HSE06 gives N on C's site next to interstitial O in 4H-SiC (space group P63mc) a metastable (+/0) CTL above the VBM of 2.71 eV, a metastable (+/0) CTL below the CBM of 0.43 eV, a metastable (0/-) CTL above the VBM of 1.08 eV and a metastable (0/-) CTL below the CBM of 2.06 eV. PBE0 predicts that a vacancy on the In sublattice in monoclinic IGZO (space group P2/m, monoclinic) (ordered mixed crystal) has a metastable (-/2-) CTL above the VBM of 1.66 eV. HSE06 predicts that the Sn-Sn pair (Sn_{Zn}–Sn_{Zn}) in zinc oxide has a metastable (3+/2+) CTL above the VBM of 1.49 eV and a metastable (3+/2+) CTL below the CBM of 1.04 eV. HSE06 predicts that P on Si's site in HfSiO4 (space group I41/amd) (remark: some electrons of P_Si(-5) may be the host's own; P_Si(-5) may not be converged) has a metastable (4-/5-) CTL above the VBM of 6.52 eV and a metastable (4-/5-) CTL below the CBM of 0.72 eV.